DFT results

C3GeSn2 (P3m1) by LDA → unit cell volume 86.47 Å³, number of atoms in the cell 6, volume per atom 14.41 Å³